DFT results

GeS2 (space group P3121) by r2SCAN -> unit cell volume 210.2 Å³, number of atoms in the cell 9
intermetallic AuCuSn2 (space group #51) by PBEsol -> unit cell volume 164.5 Å³, number of formula units Z 2
Ca2Ni7P4 (space group Pmn21) by r2SCAN -> volume of the unit cell (26 atoms) 344.5 Å³, volume per atom 13.25 Å³
Rb2PbC2O6 (space group #166) by r2SCAN -> cell volume (hexagonal axes) 532.0 Å³, number of formula units Z 3
RbCaSbBr6 (space group P-31c) by AM05 -> unit cell volume (Z = 2) 714.1 Å³
Zn2SSe (space group #160) by Stillinger-Weber (force field) -> unit cell volume (hexagonal axes) 257.1 Å³, number of formula units Z 3
MgAg2SiSe4 (space group #31) by r2SCAN+rVV10 -> unit cell volume (Z = 2) 394.7 Å³
intermetallic Pd5Pt4 (space group #12) by PBEsol -> unit-cell volume (Z = 2) 264.7 Å³, volume per atom 14.70 Å³
1T-PdSe2 by LDA -> unit cell volume 55.96 Å³, number of formula units Z 1, volume per atom 18.65 Å³
intermetallic MgRhZnGa (space group #216) by r2SCAN+SOC -> cell volume 233.8 Å³, number of formula units Z 4, volume per atom 14.61 Å³
intermetallic YMgLaAg (space group #216) by PET-MAD-S 1.6 (machine-learned potential) -> unit cell volume (Z = 4) 437.6 Å³
intermetallic HfNbPd (space group #129) by r2SCAN -> cell volume V 108.6 Å³, number of atoms in the cell 6